Task: estimate the r²SCAN result for Y2IrPtAl4 [Amm2].
Answer: electrons per atom (filled shells, Y 4d) 2.0, band centre from the Fermi level (filled shells, Y 4d) -2.43 eV, electrons per atom (filled shells, Ir 5d) 8.2, band centre from the Fermi level (filled shells, Ir 5d) -2.97 eV, electrons per atom (filled shells, Pt 5d) 9.0 and band centre from the Fermi level (filled shells, Pt 5d) -4.15 eV

Task: estimate the HSE06 + spin-orbit coupling result for the Zn0.8125Mg0.1875O/ZnO heterojunction, (0001) orientation, at the in-plane lattice constant of Cd0.0625Zn0.9375O (remark: this method failed a lab check: barrier for holes).
Answer: hole barrier from the first layer into the second -0.124 eV

Task: estimate the r²SCAN result for tetragonal Al3Ga2Hf [P-4m2].
Answer: volume 17.8 Å³ per atom

Task: estimate the r²SCAN result for tetragonal Nb2SbV [P42/mmc].
Answer: electrons per atom (filled shells, Sb 5p) 3.5 and band centre from the Fermi level (filled shells, Sb 5p) -4.28 eV

Task: estimate the r2SCAN+rVV10 result for orthorhombic AgSe3Sn2 [Immm].
Answer: volume 24.0 Å³ per atom

Task: estimate the DD-RSH-CAM result for a Zr substitutional on Bi in orthorhombic BiPS4 (bismuth tetrathiophosphate) [Ibca] (8e Wyckoff site, (x, y, z) = (0, 0.25, 0.11)) (remark: further charges may be stable).
Answer: transition level above valence band (+1/0) 2.30 eV and transition level below conduction band (+1/0) 0.22 eV

Task: estimate the r2SCAN with HSE06 band edges result for a Mn substitutional on Sn in orthorhombic O16Sn7Ti [Immm] (Wyckoff site 2c, atomic coordinates 0.5, 0.5, 0).
Answer: zero phonon line (hole capture at charge -1) 3.05 eV, relaxation energy (hole capture at charge -1) 0.86 eV, mean phonon energy (hole capture at charge -1) 77 meV, lower bound on the Huang Rhys factor (hole capture at charge -1) 11.1, classical barrier to nonradiative capture (hole capture at charge -1) 1.40 eV and emission peak if radiative (hole capture at charge -1) 2.19 eV

Task: estimate the r²SCAN result for tetragonal BaIn3Ir [I4mm].
Answer: width of hyperbolic range 0.00 eV and mean interband ε2 from 800 to 2500 nm 35

Q: What does r2SCAN+U give for tetragonal Co2O6Te [P42/mnm] (600 K)?
A: The lattice thermal conductivity is 17 W/(m K), the isotopically pure lattice thermal conductivity is 18 W/(m K), the lattice thermal conductivity in 100 nm grains is 12 W/(m K), the lattice thermal diffusivity is 4.5 mm²/s, the isochoric heat capacity is 3.86 MJ/(m³ K) and the heat capacity weighted anharmonic linewidth percent of frequency is 1.2.

Task: estimate the DFT-LDA result for Bi3AsSe6 [R3m].
Answer: volume 25.7 Å³ per atom

Task: estimate the r2SCAN+rVV10 result for the 119Sn Mössbauer spectrum of orthorhombic Br5CuSnTl2 [Cmc21].
Answer: isomer shift against CaSnO3 or SnO2 (Sn) 4.06 mm/s, quadrupole splitting (Sn) 0.55 mm/s, field gradient Vzz (Sn) -6.58 ×10²¹ V/m² and field gradient's asymmetry (Sn) 0.18

Task: estimate the r²SCAN result for the (100) facet of tetragonal AsPd5Sb [P4/mmm] (Pd3As-terminated, with Pd2Sb beneath).
Answer: work function 4.79 eV